Computed values

Crystal & Symmetry & Theory & Remark & Photon energy at which the direct absorption coefficient reaches 1 μm⁻¹ [eV] & Computed absorption onset relative to the band gap [eV] & Photon energy at which the direct absorption coefficient reaches 10 μm⁻¹ [eV] & α$_{direct}$ at λ = 589 nm [per μm] & Theoretical maximum power conversion efficiency of a 0.5 μm thick solar cell from direct absorption [%] \\
\hline
christelite (Cu$_2$Zn$_3$(SO$_4$)$_2$(OH)$_6$·4H$_2$O) & - & r²SCAN shifted to the HSE06 gap & - & 4.59 & 0.07 & 4.75 & 0.00 & 0.0 \\
TiCs$_2$H$_4$F$_{10}$ & P2$_1$/c, no. 14 & r²SCAN shifted to the HSE06 gap & - & 7.27 & 0.13 & 7.47 & 0.00 & 0.0 \\
zirconium fluoride (ZrF$_4$) & C2/c, no. 15 & r²SCAN shifted to the HSE06 gap & - & 7.67 & 0.62 & 8.27 & 0.00 & 0.0 \\
TlHSO$_4$ & P2$_1$/m, no. 11 & r²SCAN shifted to the HSE06 gap & - & 5.95 & 0.09 & 6.43 & 0.00 & 0.0 \\
C15H18F2O4 & P21 & r²SCAN+rVV10 shifted to the HSE06 gap & - & 5.70 & 0.06 & 5.80 & 0.00 & 0.0 \\
TlNaF$_2$ & P4/nmm, no. 129 & r²SCAN+rVV10 shifted to the HSE06 gap & - & 4.00 & 0.05 & 4.00 & 0.00 & 0.0 \\
TaNpTlO$_6$ & Imma, no. 74 & r²SCAN shifted to the HSE06 gap & - & 3.98 & 0.64 & 4.14 & 0.00 & 0.1 \\
VOF2 & P21/c & r²SCAN+U shifted to the HSE06 gap & - & 4.74 & 1.05 & 5.67 & 0.00 & 0.1 \\
Al$_4$HgO$_7$ & C2/c, no. 15 & r²SCAN shifted to the HSE06 gap & - & 4.38 & 0.49 & 5.39 & 0.00 & 0.0 \\
chalcopyrite NaPN$_2$ & - & r²SCAN shifted to the HSE06 gap & - & 6.35 & 0.19 & 6.82 & 0.00 & 0.0 \\
V$_2$ScNaO$_7$ & C2, no. 5 & r²SCAN shifted to the HSE06 gap & - & 4.75 & 0.04 & 4.88 & 0.00 & 0.0 \\
C$_8$H$_7$IO & Cc, no. 9 & r²SCAN+rVV10 shifted to the HSE06 gap & - & 3.80 & 0.02 & 3.82 & 0.00 & 0.3 \\
CaCO3-IIIb & P-1 & r²SCAN shifted to the HSE06 gap & - & 7.37 & 0.27 & 8.35 & 0.00 & 0.0 \\
SrCa5S6 & C2/m & r²SCAN shifted to the HSE06 gap & - & 4.17 & 0.75 & 4.30 & 0.00 & 0.0 \\
6H-cadmium(II) iodide & P3m1, no. 156 & r²SCAN shifted to the HSE06 gap+SOC & - & 3.40 & 0.49 & 3.87 & 0.00 & 1.7 \\
KGeH$_2$F$_8$ & P$\bar{1}$, no. 2 & r²SCAN shifted to the HSE06 gap & - & 2.76 & 0.01 & 3.04 & 0.00 & 6.8 \\
tetragonal RaPr$_{2}$PdO$_{5}$ & P4/mbm & r²SCAN shifted to the HSE06 gap & 4f levels left out & 4.12 & 0.09 & 4.29 & 0.00 & 0.0 \\
Cs$_3$GeS$_3$ & C2/m, no. 12 & r²SCAN+rVV10 shifted to the HSE06 gap & - & 3.22 & 0.12 & 3.41 & 0.00 & 2.6 \\
PbBaSiS$_4$ & P2$_1$/m, no. 11 & r²SCAN+rVV10 shifted to the HSE06 gap & - & 3.56 & 0.18 & 3.98 & 0.00 & 1.0 \\
C$_{14}$H$_{14}$N$_2$O & P$\bar{1}$, no. 2 & r²SCAN+rVV10 shifted to the HSE06 gap & - & 2.88 & 0.05 & 3.29 & 0.00 & 5.9 \\
C4H10N4Na2O7 & P-1 & r²SCAN+rVV10 shifted to the HSE06 gap & - & 4.35 & 0.01 & 4.38 & 0.00 & 0.0 \\
LiGaS2 & Pna21 & r²SCAN shifted to the HSE06 gap & - & 4.31 & 0.06 & 4.72 & 0.00 & 0.0 \\
C$_2$HAgN$_4$O$_2$ & P2$_1$/c, no. 14 & r²SCAN+rVV10 shifted to the HSE06 gap & - & 2.91 & 0.11 & 3.02 & 0.00 & 5.4 \\
Rb4Mg3H10 & Cmce & r²SCAN shifted to the HSE06 gap & - & 4.84 & 0.38 & 5.31 & 0.00 & 0.0 \\
Bi$_2$SrB$_4$O$_{10}$ & P$\bar{1}$, no. 2 & r²SCAN shifted to the HSE06 gap+SOC & - & 4.39 & 0.02 & 4.45 & 0.00 & 0.0 \\
Al2S3 & Cc & r²SCAN shifted to the HSE06 gap & - & 4.10 & 0.48 & 4.88 & 0.00 & 0.0 \\
RuYCa$_2$O$_6$ & Pc, no. 7 & r²SCAN shifted to the HSE06 gap & - & 2.95 & 0.06 & 3.15 & 0.00 & 4.9 \\